Simulation summary

crystal, symmetry, method, remark, result
Na2NiS2, Ibam, DFT (PBEsol), not the ground state, volume of the conventional unit cell 381.4 Å³; number of atoms in the cell 20; volume per atom 19.07 Å³
Tl2CdGeSe4, I-42m, DFT-LDA, -, volume of the unit cell (Z = 2) 400.3 Å³
GaSnF7, R-3, r2SCAN+U+rVV10, -, unit cell volume (hexagonal axes) 1986 Å³; number of atoms in the cell 162
Sm2InGe2, P4/mbm, r2SCAN meta-GGA, -, unit cell volume (Z = 2) 238.5 Å³
LiSi6As3, Cmc2_1, r2SCAN meta-GGA, -, unit cell volume (40 atoms) 836.4 Å³; volume per atom 20.91 Å³
Ag2ZnSnS4, I-42m, DFT-LDA, -, unit cell volume (16 atoms) 343.4 Å³
Rb2PtC2, P-3m1, r2SCAN meta-GGA, -, unit cell volume (Z = 1) 131.4 Å³
NaLuTiO4, P-42_1m, r2SCAN+rVV10, -, unit cell volume (Z = 4) 339.4 Å³; volume per atom 12.12 Å³
Zr3TlC2Sb, P3m1, r2SCAN meta-GGA, -, conventional cell volume (7 atoms) 127.8 Å³; volume per atom 18.25 Å³
Sr3(BO3)P, P6_3/mmc, r2SCAN meta-GGA, -, cell volume 305.6 Å³; number of atoms in the cell 16
KLiFeCl4, P2_1, r2SCAN+U+rVV10, -, unit cell volume 318.9 Å³; number of formula units Z 2
zinc-blende ZnO, -, r2SCAN+D3(BJ)-ATM+SOC, -, unit cell volume 93.73 Å³; number of atoms in the cell 8; volume per atom 11.72 Å³
ordered Ta0.25Nb0.75Co2, P-4m2, DFT (PBE), -, volume of the conventional unit cell (12 atoms) 153.0 Å³
BaCaSi, Pnma, r2SCAN+rVV10, -, cell volume 391.2 Å³; number of atoms in the cell 12
Ni3PdC, Pm-3m, DFT (PBEsol), -, conventional cell volume (5 atoms) 52.77 Å³
NaCl-type ScS, -, LAK, -, volume of the conventional unit cell 146.1 Å³; number of atoms in the cell 8
La2Ni2Au, Cmmm, DFT (PBEsol), -, unit cell volume (Z = 2) 206.0 Å³
Hf6Co4Cu5Au, Amm2, PET-OMat-S (machine-learned potential), -, unit cell volume (Z = 2) 503.5 Å³
YRu2Ge2, I4/mmm, DFT (PBEsol), -, cell volume 173.2 Å³; number of atoms in the cell 10; volume per atom 17.32 Å³
C15 CaAl2, Fd-3m, TPSS, -, volume of the conventional unit cell 507.8 Å³; number of formula units Z 8
Ni2Ga2Se5, P-3m1, rVV10, -, cell volume (Z = 1) 195.1 Å³
Ti3Al7, C2/m, PET-OMAD-S (machine-learned potential), -, volume of the conventional unit cell (20 atoms) 310.4 Å³
Al3SbP2, Cc, MACE-MPA-0+D3(BJ) (machine-learned potential), -, unit-cell volume 542.3 Å³; number of atoms in the cell 24; volume per atom 22.60 Å³
Pd5As3, Amm2, r2SCAN+rVV10, -, unit cell volume (Z = 2) 257.8 Å³
ZrSn2CuN, P4/mmm, HSE06 hybrid DFT, -, unit cell volume 93.77 Å³; number of formula units Z 1
Sr2Pd2Zn15, R-3m, r2SCAN meta-GGA, -, cell volume (hexagonal axes) 935.9 Å³; number of atoms in the cell 57; volume per atom 16.42 Å³
K4BeAs2, R-3m, DFT (PBE), -, "volume of the conventional unit cell (hexagonal axes, 21 atoms) 736.9 Å³"
BiMnSe2Cl, C2/m, r2SCAN+rVV10, -, volume of the unit cell (Z = 4) 495.2 Å³
NbS2, P63/mmc, PBE+D3(BJ), -, unit cell volume (6 atoms) 108.3 Å³; volume per atom 18.06 Å³
LaAgN, P4/nmm, r2SCAN meta-GGA, -, unit-cell volume 140.8 Å³; number of formula units Z 2
ScPbPI2, P-6m2, rVV10, -, cell volume 195.2 Å³; number of atoms in the cell 5; volume per atom 39.03 Å³
MoIrB, Pnma, r2SCAN meta-GGA, -, unit-cell volume (Z = 4) 143.0 Å³